First-principles data

[DFT (LDA)] vanadium gold arsenide (VAu5As) (space group P4/mmm, No. 123) (remark: not the ground state): volume per atom = 17 Å³ per atom
[r2SCAN+rVV10] CaMg3Bi3 intermetallic (space group R-3, No. 148): volume per atom = 31 Å³ per atom